Simulation summary

r2SCAN+rVV10 predicts that Ba3Pd2Sb4 (space group C2/m, No. 12) has a reflectance (450 nm) of 40 %, a reflectance (550 nm) of 41 %, a reflectance (633 nm) of 42 % and a reflectance (650 nm) of 42 %.
r2SCAN gives SrZrRh (space group P4/nmm, No. 129) a reflectance (450 nm) of 46 %, a reflectance (550 nm) of 40 %, a reflectance (633 nm) of 45 % and a reflectance (650 nm) of 47 %.
r2SCAN predicts that SrPt2Ga5 (space group Immm, No. 71) has a reflectance (450 nm) of 59 %, a reflectance (550 nm) of 63 %, a reflectance (633 nm) of 67 % and a reflectance (650 nm) of 67 %.
r2SCAN gives ErRh4B4 (space group I41/acd) a reflectance (450 nm) of 52 %, a reflectance (550 nm) of 54 %, a reflectance (633 nm) of 52 % and a reflectance (650 nm) of 52 %.
r2SCAN predicts that BaSrIn4 (space group Imm2, No. 44) has a reflectance (450 nm) of 65 %, a reflectance (550 nm) of 63 %, a reflectance (633 nm) of 60 % and a reflectance (650 nm) of 58 %.
r2SCAN gives ScPd4Ga (space group C2/m, No. 12) a reflectance (450 nm) of 48 %, a reflectance (550 nm) of 52 %, a reflectance (633 nm) of 54 % and a reflectance (650 nm) of 53 %.
r2SCAN predicts that LaAu2Al4Ge (space group P4/nmm) has a reflectance (450 nm) of 50 %, a reflectance (550 nm) of 49 %, a reflectance (633 nm) of 47 % and a reflectance (650 nm) of 47 %.
r2SCAN gives Ba2IrPt3Sn4 (space group P-4m2, No. 115) a reflectance (450 nm) of 45 %, a reflectance (550 nm) of 55 %, a reflectance (633 nm) of 62 % and a reflectance (650 nm) of 63 %.